calcium orthostannate (space group Pbam) by r2SCAN => specific heat at 300 K 0.538 J/(g K)
Ge (space group P43212), +3% biaxial strain in the (100) plane by LDA => onset of strong absorption (10 per μm) 0.957 eV, reflectance at 589 nm 64.53 %, refractive index at 589 nm 5.471, extinction coefficient at 589 nm 4.452, refractive index at 193 nm 0.753, extinction coefficient at 193 nm 2.447; vs observed: unstrained Ge (Fd-3m): refractive index 4.05 (at 3000 nm, 293 K)
AuF2 (space group I4/mcm) by r2SCAN => distance to the next valence band 0.00 eV
CuSe4S2Br2 (space group P-1) by r2SCAN+rVV10 => electron mass (at 19° from [10−1]) 2.8 m_e, electron mass (at 12° from [1−10]) 4.6 m_e, electron mass (at 27° from a) 19 m_e